Simulation summary

At the r²SCAN level, CuNi₄Rh₄ [I4/mmm, #139] shows a mean interband ε″ (800–2500 nm) of 73.